Computed values

Within DFT-r2SCAN, AcGe in Cmcm is found to have a volume of the conventional unit cell (Z = 4) of 242.2 Å³.